Calculated properties

- Y11MnW12O48 in P2/m: r2SCAN+U unit cell volume 928.1 Å³, number of formula units Z 1, volume per atom 12.89 Å³
- ZnIrF6 in P-31c: DFT-r2SCAN unit cell volume (16 atoms) 196.2 Å³
- Al3NiCuIrY3 in P-6: OFR2 unit cell volume (9 atoms) 167.2 Å³
- AlGa3Mn4 in Pmmm: DFT-PBEsol unit cell volume 102.0 Å³, number of formula units Z 1
- AcPtIn in P-62m: DFT-r2SCAN unit cell volume (Z = 3) 231.8 Å³, volume per atom 25.76 Å³
- NiMg3Rb4F12 in Cmmm: PBE+U unit cell volume 561.2 Å³, number of atoms in the cell 40, volume per atom 14.03 Å³
- ZnSnO2 in P4mm: vdW-DF unit cell volume 72.55 Å³, number of atoms in the cell 4
- CdHgO2 in P4/mmm: PET-OMAD-S (machine-learned potential) unit cell volume 54.17 Å³, number of formula units Z 1